Computed values

With r²SCAN, we obtain for Pt3 Rh2 Zn3 (Pmmm) a net moment of 0.00 μB per formula unit.
Calculations on Ba3 K1 O6 Ta1 (R-3c) with r²SCAN yield a net moment of 0.00 μB per formula unit.